NiPbO<sub>3</sub> in #148
functional: HSEsol
lowest optical phonon at the zone centre (negative if imaginary): 89.36 cm⁻¹

LaNi<sub>3</sub>Cu<sub>2</sub> in #191, -1.2% equibiaxial strain in (0001)
functional: DFT-HSE06
lowest optical phonon at the zone centre (negative if imaginary): 35.15 cm⁻¹

RhPdZnAl in #99, under 6 GPa
functional: N12
lowest optical phonon at the zone centre (negative if imaginary): 126.9 cm⁻¹

CoNi<sub>2</sub>Cd<sub>3</sub> in #123
functional: PET-OMat-S (machine-learned potential)
lowest optical phonon at the zone centre (negative if imaginary): 92.41 cm⁻¹

Ca4Bi6O13 in Amm2, at 15 GPa
functional: DFT-r2SCAN
lowest optical phonon at the zone centre (negative if imaginary): 58.42 cm⁻¹

Sr<sub>2</sub>TiGeO<sub>6</sub> in #225
functional: DFT-PBEsol
lowest optical phonon at the zone centre (negative if imaginary): 35.73 cm⁻¹
mean electronic relative permittivity: 5.184
mean lattice thermal conductivity at 300 K: 8.324 W/(m K)
mean lattice thermal conductivity at 300 K with a single isotope of each element: 8.379 W/(m K)
long-wavelength refractive index (mean over directions): 2.277
birefringence (extraordinary less ordinary index): 0.000

tetragonal CeFe₂Si₂ in I4/mmm, no. 139
functional: SevenNet-l3i5 (machine-learned potential)
lowest optical phonon at the zone centre (negative if imaginary): 132.8 cm⁻¹

FeBSi in #12
functional: MACE-MPA-0 (machine-learned potential)
lowest optical phonon at the zone centre (negative if imaginary): 132.4 cm⁻¹

Ti<sub>2</sub>NiB<sub>2</sub> in #65
functional: DFT-HSE06
lowest optical phonon at the zone centre (negative if imaginary): 201.5 cm⁻¹

InGa5BAs7 in R3m, -1.5% uniaxial strain along [0001]
functional: DFT-PBEsol
lowest optical phonon at the zone centre (negative if imaginary): 32.00 cm⁻¹

HgZn<sub>5</sub>S<sub>4</sub>Te<sub>2</sub> in #146
functional: DFT-PBEsol
lowest optical phonon at the zone centre (negative if imaginary): 40.53 cm⁻¹

CdPdAu6 in I4/mmm, at 4 GPa
functional: DFT-PBEsol
lowest optical phonon at the zone centre (negative if imaginary): 59.41 cm⁻¹

NiAu<sub>7</sub> in #225
functional: DFT-PBEsol
lowest optical phonon at the zone centre (negative if imaginary): 39.85 cm⁻¹
electron-phonon coupling constant λ: 0.165
electrons' mean free path at 300 K: 24.78 nm

Sr<sub>2</sub>CuCoSi<sub>2</sub> in #115
functional: SevenNet-0 (machine-learned potential)
lowest optical phonon at the zone centre (negative if imaginary): 21.14 cm⁻¹

MgZrIn<sub>6</sub> in #123
functional: PET-MAD-S 1.6 (machine-learned potential)
lowest optical phonon at the zone centre (negative if imaginary): 61.29 cm⁻¹

CaFe<sub>2</sub>S<sub>4</sub> in #87
functional: DFT-HSE06
lowest optical phonon at the zone centre (negative if imaginary): -71.67 cm⁻¹

In<sub>5</sub>Ga<sub>2</sub>As<sub>7</sub> in #160
functional: DFT-PBEsol
lowest optical phonon at the zone centre (negative if imaginary): 25.47 cm⁻¹

Ba<sub>6</sub>Se<sub>3</sub>TeS<sub>2</sub> in #12, -3% equibiaxial strain in (001)
functional: DFT-r2SCAN
lowest optical phonon at the zone centre (negative if imaginary): 49.42 cm⁻¹
mean electronic relative permittivity: 4.873
long-wavelength refractive index (mean over directions): 2.207

Zn5GaSn in P4/mmm
functional: DFT-PBEsol
lowest optical phonon at the zone centre (negative if imaginary): 23.72 cm⁻¹

W<sub>4</sub>Mo<sub>3</sub> in #139
functional: DFT-PBEsol
lowest optical phonon at the zone centre (negative if imaginary): 79.16 cm⁻¹

Fe<sub>2</sub>CuAl<sub>3</sub> in #123
functional: DFT-r2SCAN
remark: doubtful: the run may have ended in a false, metastable or unconverged electronic or spin state
lowest optical phonon at the zone centre (negative if imaginary): -673.0 cm⁻¹

SrCaO2 in P4/mmm
functional: DFT (LDA)
lowest optical phonon at the zone centre (negative if imaginary): 148.7 cm⁻¹

V2AgO6 in P-1
functional: PET-OMat-S (machine-learned potential)
lowest optical phonon at the zone centre (negative if imaginary): 90.91 cm⁻¹

YZr2N3 in P-3m1
functional: DFT-r2SCAN
lowest optical phonon at the zone centre (negative if imaginary): 138.6 cm⁻¹